[r²SCAN+rVV10] CuMgInTe3 (Cm): mean force-constant self-term for Cu = 61 N/m, mean force-constant self-term for Mg = 82 N/m, mean force-constant self-term for In = 115 N/m, mean force-constant self-term for Te = 111 N/m
[DFT (r2SCAN)] tetragonal Cu3HoPb2Sr2O8 (P4/mmm, #123): effective mass of holes in the a–b plane = 0.39 m0
[hybrid DFT (HSE06)] cubic BiCs3O3 (P2_13, #198): magnetic moment = 0.00 μB/atom
[DFT (r2SCAN)] orthorhombic Pa3B2C4 (Immm, #71): interband part of Im ε(ω) at a photon energy of 3 eV = 13, interband part of Im ε(ω) at a photon energy of 5 eV = 8.0
[HSE06 + SOC] tetragonal CuAgSr2Se2F2 (P-4m2, #115), p-type carriers: maximum S²σ/τ at 300 K = 9.1 ×10¹⁰ W/(m K² s), maximum S²σ/τ at 600 K = 25 ×10¹⁰ W/(m K² s), maximum S²σ/τ at 900 K = 40 ×10¹⁰ W/(m K² s)
[HSE06 + SOC] cubic AgBa4Sb3O12 (Im-3m, #229), conduction electrons: maximum S²σ/τ at 300 K = 2.2 ×10¹⁰ W/(m K² s), maximum S²σ/τ at 600 K = 6.0 ×10¹⁰ W/(m K² s), maximum S²σ/τ at 900 K = 11 ×10¹⁰ W/(m K² s)
[DFT (r2SCAN)] trigonal SnSrTeO6 (P312, #149), (0001) surface plane (remark: may be polar): surface energy σ = 2.09 J m⁻²
[r²SCAN+rVV10] tetragonal AlPTe4 (P-42c, #112): mean force-constant self-term for Al = 141 N/m, mean force-constant self-term for P = 180 N/m, mean force-constant self-term for Te = 96 N/m
[Boltzmann equation in r²SCAN] CrZrV2O6 (R3), temperature: 300 (remark: without scattering by spins): r2SCAN BTE lattice thermal conductivity at 300 K, averaged over x, y and z = 15.69 W/m·K, minimum over directions of the lattice thermal conductivity κ_l at 300 K from r2SCAN Boltzmann transport = 15.56 W/m·K, anisotropy factor κ_lat(max)/κ_lat(min) at T = 300 K from the BTE with the r2SCAN meta-GGA = 1.02
[r²SCAN+rVV10] P42/mnm GeO2(110) on P63/mmc AgAlO2(10-10): ideal work of separation (W_sep) = 0.47 J m⁻², shortest nearest-neighbour distance across the interface = 2.48 Å, interface dipole = -0.02 eV
[HSE06 + SOC] orthorhombic Ag2SeO4 (Fddd, #70), p-type carriers: thermopower at 900 K for a doping level of 1e+18 cm⁻³ = 847 μV K⁻¹, thermopower at 900 K for a doping level of 1e+19 cm⁻³ = 648 μV K⁻¹, thermopower at 900 K for a doping level of 1e+20 cm⁻³ = 450 μV K⁻¹, thermopower at 900 K for a doping level of 1e+21 cm⁻³ = 251 μV K⁻¹
[a dielectric-dependent hybrid + SOC] BaxSr1−xZrO3 (x = 0.5)/BaHfxSn1−xO3 (x = 0.75) heterojunction on BaHf0.75Sn0.25O3(001): valence band offset E_v(Ba0.5Sr0.5ZrO3) − E_v(BaHf0.75Sn0.25O3) = -0.004 eV, theoretical E_g(Ba0.5Sr0.5ZrO3) = 5.494 eV, theoretical E_g(BaHf0.75Sn0.25O3) = 5.987 eV
[r²SCAN+D4] trigonal Bi4Ag2Se7 (P-3m1, #164): ρ = 7.31 g/cm^3, density of states at the Fermi level = 0.116 per eV per atom
[r²SCAN+U shifted to the HSE06 gap] tetragonal CrZnAsO6 (P4_2nm, #102): theoretical energy difference ΔE (absorption onset minus band gap) = 0.24 eV, direct absorption onset at α = 10 μm⁻¹ = 1.42 eV, α_direct at λ = 589 nm = 42 per μm, photovoltaic efficiency limit of a 0.5 μm film from direct optical transitions = 26.4 %
[r²SCAN+rVV10] monoclinic Sb4Te3Se3 (Cm, #8): m*_e (∥ layers) = 0.23 m0, m*_DOS (electrons) = 0.30 m0, conduction-band effective DOS at 300 K = 4.1e+18 cm^-3, splitting between the lowest and second-lowest conduction bands = 0.39 eV, hole effective mass m_p* = 0.20 m0, effective hole mass in the layer plane = 0.21 m0
[DFT (r2SCAN)] hexagonal IrSrGe (P6_3/mmc, #194): average volume per atom = 23.6 Å³/atom
[DFT (r2SCAN)] YFe3CoB (P6/mmm): 4d orbital population per Y atom (occupied states) = 2.2, Y 4d-band center vs. E_F (occupied states) = -2.52 eV, 3d orbital population per Fe atom (occupied states) = 6.7, Fe 3d-band center vs. E_F (occupied states) = -2.63 eV, 3d orbital population per Co atom (occupied states) = 7.7, Co 3d-band center vs. E_F (occupied states) = -2.72 eV
[DFT (r2SCAN)] tetragonal Ni15Co (P4/mmm, #123): magnetic moment = 0.80 μB/atom
[DFT (r2SCAN)] trigonal RuRaTeO6 (P312, #149): E_f = -1.68 eV atom⁻¹
[DFT (r2SCAN)] orthorhombic Ni2Sc7Te2 (Imm2, #44), -3% [100] uniaxial strain: average volume per atom = 21.3 Å³/atom
[hybrid DFT (HSE06)] C17H9Cl2NO3Pb (P-1), (11-1) surface, ending in H (out of C2HCl) over C, 2 H, 2 C, 2 C, OH, C2Cl (out of C2HCl) and Cl, from the bulk band edges: E_vac − E_VBM = 6.29 eV
[DFT (r2SCAN)] hexagonal AuSr2Ge3 (P6/mmm, #191): bulk modulus B_0 = 58 GPa
[HISS] B2 PdMn (Pm-3m, #221), under biaxial strain of +2% in the (110) plane (remark: not the ground state): near-Fermi-level density of states (DOS, window half-width ≈ 0.2 eV) = 0.309 states/eV per atom, DOS spin polarization near E_F = -11.65 %, highest spin magnetic moment among all atomic sites = 4.573 μB, average in-plane stress (tensile positive) = 2.532 GPa [expt.: unstrained PdMn (P4/mmm): ordered moment = 4.4 μB (for Mn, neutron diffraction)]
[DFT (r2SCAN)] tetragonal BeP2 (P4_12_12, #92) (remark: signs depend on the cell's orientation): optical-phonon contribution to the Pockels tensor element r41 = -0.04 pm/V